IrAs2.25Sb0.75 in Im-3, No. 204, randomly mixed alloy; r2SCAN; heat of mixing: 49.0 meV atom⁻¹; enthalpic interaction parameter: 0.349 eV per shared site; crystallographic density Dx: 9.03 g/cm³; volume expansion relative to Vegard's rule: 0.4 %
TaxNi1−xB (x = 0.733) in Cmcm, No. 63, randomly mixed alloy; r2SCAN; heat of mixing: 153.7 meV atom⁻¹; enthalpic interaction parameter: 1.572 eV per shared site; crystallographic density Dx: 12.44 g/cm³; volume expansion relative to Vegard's rule: 3.4 %
AlxGa1−xP (x = 0.754) in F-43m, No. 216, randomly mixed alloy; r2SCAN; heat of mixing: 2.1 meV atom⁻¹; enthalpic interaction parameter: 0.023 eV per shared site; crystallographic density Dx: 2.77 g/cm³; volume expansion relative to Vegard's rule: 0.0 %
Sr4Hf1.429Ti1.571O10 in I4/mmm, No. 139, randomly mixed alloy; r2SCAN; heat of mixing: 4.2 meV atom⁻¹; enthalpic interaction parameter: 0.096 eV per shared site; crystallographic density Dx: 6.10 g/cm³; volume expansion relative to Vegard's rule: -0.2 %
TixSc1−xAu4 (x = 0.5) in I4/m, No. 87, randomly mixed alloy; r2SCAN; heat of mixing: -6.1 meV atom⁻¹; enthalpic interaction parameter: -0.122 eV per shared site; spin magnetisation per atom: 0.00 μB per atom; crystallographic density Dx: 16.02 g/cm³; volume expansion relative to Vegard's rule: -0.3 %